{"compound": "La₂Ag₂GeSi", "space_group": "P3m1", "method": "r2SCAN", "quasi-static Q_LSPR (−ε1/ε2) at 633 nm": 0.05, "solar absorptance of an opaque sample [%]": 48, "luminous transmittance T_lum for a 10 nm thin film [%]": 30, "energy width ΔE of the hyperbolic window [eV]": 0.00, "⟨ε2^inter⟩ (800–2500 nm)": 20}